| formula | functional | remark | κAF at 300 K [W/m·K] | thermal diffusivity (300 K) [mm²/s] |
|---|---|---|---|---|
| amorphous Zr₂₃.₁Ba₁₅.₄O₆₁.₅ | r²SCAN+rVV10 | a learned potential made the glass; this method failed its lab check; its conductivities tend to be low | 0.647 | 0.315 |
| amorphous Ti₂₀.₅Zr₈.₅Al₅.₁O₆₅.₈ | r²SCAN+rVV10 | a learned potential made the glass; this method failed its lab check; its conductivities tend to be low | 1.16 | 0.441 |
| amorphous Ta68Al25Zr7 oxide | r²SCAN+rVV10 | a learned potential made the glass; this method failed its lab check; its conductivities tend to be low | 0.712 | 0.321 |
| amorphous silicon-selenium (48 at.% Si and 52 at.% Se) | r²SCAN+rVV10 | a learned potential made the glass; this method failed its lab check; its conductivities tend to be low | 0.201 | 0.156 |
| amorphous Bi41La30W19Te10 oxide | r²SCAN+rVV10 | a learned potential made the glass; this method failed its lab check; its conductivities tend to be low | 0.451 | 0.233 |
| amorphous Zr₂₆La₅.₅Hf₂.₇O₆₅.₈ | r²SCAN+rVV10 | a learned potential made the glass; this method failed its lab check; its conductivities tend to be low | 0.934 | 0.382 |
| amorphous SiC:H (55 at.% Si, 35 at.% C and 10 at.% H, density 2.130 g/cm³) | r²SCAN+rVV10 | a learned potential made the glass; this method failed its lab check; its conductivities tend to be low | 0.705 | 0.425 |
| amorphous Sn70Mg30 oxide | r²SCAN+rVV10 | a learned potential made the glass; this method failed its lab check; its conductivities tend to be low | 0.857 | 0.341 |
| amorphous As16Ge14Se70 | r²SCAN+rVV10 | a learned potential made the glass; this method failed its lab check; its conductivities tend to be low | 0.143 | 0.109 |
| amorphous silver-germanium-silicon-sulfur (20 at.% Ag, 12 at.% Ge, 11 at.% Si and 57 at.% S) | r²SCAN+rVV10 | a learned potential made the glass; this method failed its lab check; its conductivities tend to be low | 0.225 | 0.136 |
| amorphous Si44H33N23 at 2.417 g/cm³ | r²SCAN+rVV10 | a learned potential made the glass; this method failed its lab check; its conductivities tend to be low | 0.770 | 0.384 |
| amorphous SiC:H (73 at.% Si, 14 at.% C and 13 at.% H, density 2.281 g/cm³) | r²SCAN+rVV10 | a learned potential made the glass; this method failed its lab check; its conductivities tend to be low | 0.669 | 0.378 |
| amorphous SiC₁.₁₂₈ (density 2.746 g/cm³) | r²SCAN+rVV10 | a learned potential made the glass; this method failed its lab check; its conductivities tend to be low | 1.40 | 0.670 |
| amorphous Zn₁₉.₇In₁₂.₂W₇.₅O₆₀.₆ | r²SCAN+rVV10 | a learned potential made the glass; this method failed its lab check; its conductivities tend to be low | 0.660 | 0.269 |
| amorphous arsenic-tellurium-selenium (39 at.% As, 13 at.% Te and 48 at.% Se) | r²SCAN+rVV10 | a learned potential made the glass; this method failed its lab check; its conductivities tend to be low | 0.142 | 0.107 |
| amorphous antimony-tellurium (28 at.% Sb and 72 at.% Te) | r²SCAN+rVV10 | a learned potential made the glass; this method failed its lab check; its conductivities tend to be low | 0.158 | 0.139 |